DFT results

crystal & space group & system & functional & arithmetic mean of the Voigt and Reuss shear moduli [GPa] & VRH Young's modulus [GPa] & elastic constant C$_{11}$ [GPa] & elastic constant C$_{12}$ [GPa] & elastic constant C$_{13}$ [GPa] & elastic constant C$_{33}$ [GPa] \\
\hline
YMgB4 & P6/mmm & 1 + 1 superlattice & PET-OMAD-S (machine-learned potential) & 114.1 & 266.4 & 340.0 & 26.88 & 47.40 & 280.7 \\
RbScTe$_{2}$ & R$\bar{3}$m & - & PET-MAD-S 1.6 (machine-learned potential) & 20.97 & 51.76 & 60.74 & 14.82 & 20.42 & 59.67 \\
SrZrP$_{2}$O$_{8}$ & P$\bar{3}$m1 & - & SevenNet-0 (machine-learned potential) & 35.37 & 90.21 & 154.8 & 79.70 & 29.40 & 76.38 \\